Simulation summary

Calculations on nickel monosilicide (111) (Pnma) grown on germanium dioxide (100) (P4₂/mnm) with r2SCAN+rVV10 yield a closest atomic contact across the interface of 1.69 angstrom and an interface dipole of -0.981 eV.
With r2SCAN+rVV10, we obtain for melt-quenched amorphous Al₂₂.₆Si₉.₃Ti₅.₂O₆₂.₉ (remark: a learned potential made the glass) an electronic contribution to the dielectric constant of 2.93 and a static dielectric constant of 8.44.
Calculations on SrLaAl [P63/mmc] with DFT (r2SCAN) yield a reflectivity for light of wavelength 450 nm of 51 %, a reflectivity for light of wavelength 550 nm of 55 %, a reflectivity for light of wavelength 633 nm of 58 % and a reflectivity for light of wavelength 650 nm of 58 %.
With r2SCAN+rVV10, we obtain for melt-quenched amorphous SiN₀.₈₁₈ (mass density 2.652 g cm⁻³) (remark: a learned potential made the glass) a Young modulus of 190.920 GPa, a mean coordination number of 3.503, an average distance between bonded atoms of 1.906 angstrom, a formation energy of -0.734 eV/atom and a pressure P of -5.159 GPa.
With PET-OMat-S (machine-learned potential), we obtain for the neutral point defect V_{In} in InNi₃Sn₂ [P6/mmm] (36-atom cell, from the pure elements) a defect formation energy of 1.8 eV.
With r2SCAN with spin–orbit coupling, we obtain for In₂O₆Sr₃ [I4/mmm] a Seebeck coefficient at zero doping and T = 900 K of -359 μV/K.
With rev-vdW-DF2, we obtain for Ag₂Sn₃ [P3̄m1] a volume per atom of 26 Å³/atom.
With DFT (r2SCAN), we obtain for AlS₆Ta₃ [P6₃/mcm] a bulk modulus B0 of 108 GPa.
Calculations on BaFO₆PU [P2₁/c] with DFT (r2SCAN) yield a density-of-states mass of conduction electrons of 43 m_e, a Nc at 300 K of 7.1e+21 cm⁻³, a spacing of the two lowest CBs of 0.00 eV, an effective mass of holes of 8.3 m_e, a hole density-of-states effective mass of 10 m_e and an effective density of states in the valence band at 300 K of 8.3e+20 cm⁻³.
Calculations on AuBaSi₃Sr [Fmmm] with DFT (r2SCAN) yield a mean atoms-in-molecules (AIM) charge on Ba of 1.22 e, a mean atoms-in-molecules (AIM) charge on Sr of 1.43 e, a mean atoms-in-molecules (AIM) charge on Au of -1.26 e and a mean atoms-in-molecules (AIM) charge on Si of -0.46 e.
Calculations on PbO [P63mc] with r2SCAN+rVV10 yield a calculated bandgap in the monolayer limit of 2.75 eV, a calculated monolayer direct band gap of 2.81 eV and a calculated SOC-included band gap Eg of the monolayer of 2.69 eV.
Calculations on Cd₃O₈Pb₅ [Cm] (on the lattice of Sr3Pb5O8) with DFT (PBEsol) yield a calculated min. direct gap of 1.349 eV.
With DFT (r2SCAN), we obtain for CuNiSi₂Sr [I4̄m2] a heat of formation of -0.4 eV/atom.
With r2SCAN+U, we obtain for Ca2Mn(PO4)2·2H2O [P-1] a Ca-projected mean phonon frequency of 211 1/cm, a Mn-projected mean phonon frequency of 180 1/cm, a H-projected mean phonon frequency of 1680 1/cm, a P-projected mean phonon frequency of 637 1/cm and an O-projected mean phonon frequency of 485 1/cm.
Calculations on BaCu₄Sr [Immm] with DFT (r2SCAN) yield an ε1 at 633 nm of -3.8 and an ε″(633 nm) of 12.
With DFT (r2SCAN), we obtain for Ga₅Ir₄Ru [P4/mmm] an imaginary part of the interband dielectric function at 0.5 eV of 48, an imaginary part of the interband dielectric function at 0.75 eV of 20, an imaginary part of the interband dielectric function at 1 eV of 18, an imaginary part of the interband dielectric function at 1.25 eV of 20, an imaginary part of the interband dielectric function at 1.5 eV of 19 and an imaginary part of the interband dielectric function at 2 eV of 15.
Calculations on Ba2Ni3Ir5 [R-3m] with DFT (r2SCAN) yield a volume per atom of 17 Å³/atom.
With r2SCAN with spin–orbit coupling, we obtain for n-type carriers in magnesium bismuthate [P4₂/mnm] (remark: The undoped crystal's own electrons and holes change the coefficient by 10 μV/K or more up to 10¹⁸ per cm³ at 300 K, up to 10¹⁹ at 600 K and up to 10¹⁹ at 900 K, and the second set's often at heavier doping and lower temperature too. Those values hang on the gap, and on giving electrons and holes the same relaxation time. r2SCAN usually makes a gap too narrow. HSE06 gives these bands a gap of 1.09 eV) a Seebeck coefficient S at T = 900 K and doping concentration 1e+18 cm⁻³ of -125 μV/K, a Seebeck coefficient S at T = 900 K and doping concentration 1e+19 cm⁻³ of -131 μV/K and a Seebeck coefficient S at T = 900 K and doping concentration 1e+20 cm⁻³ of -90 μV/K.
Calculations on melt-quenched amorphous GeTeS (atomic ratio Ge:Te:S = 21:14:65) with r2SCAN+rVV10 (remark: a learned potential made the glass) yield a mass per unit volume of 3.083 g/cm³, a Young modulus of 14.307 GPa, a mean coordination number of 2.453, an average distance between bonded atoms of 2.277 angstrom and a formation energy of -0.138 eV/atom.
Calculations on ZrTiTa10 [C2/m] with HSE12+SOC yield a DOS within ~0.4 eV of EF of 1.010 states/eV per atom.
With DFT (PBEsol), we obtain for Ca2Cu2Ge2C [C2/m] a volume per atom of 17 Å³/atom.
Calculations on C4H12CuN8 [P-1] with r2SCAN+rVV10 yield a density-of-states mass of conduction electrons of 18 m_e, a Nc at 300 K of 1.9e+21 cm⁻³, an energy offset of the next same-spin conduction band of 0.04 eV, an effective mass of holes of 23 m_e, a hole density-of-states effective mass of 9.2 m_e and an effective density of states in the valence band at 300 K of 7e+20 cm⁻³.
With DFT (r2SCAN), we obtain for the (401̄) facet of MnNb₂Se₄ [C2/m] (terminated by a half-occupied layer of Se over a half-occupied layer of Mn, a half-occupied layer of Nb, a half-occupied layer of Se, a half-occupied layer of Se, a half-occupied layer of Nb, Se, a half-occupied layer of Mn, a half-occupied layer of Se and Nb) a γ_surf of 0.6 J/m².
Calculations on the (101̄1) facet of Au₂CTi₂ [R3̄m] (10.5 Å film) with mBEEF (remark: doubtful: it includes the strain energy of another functional's geometry) yield a γ_surf of 1.4 J/m².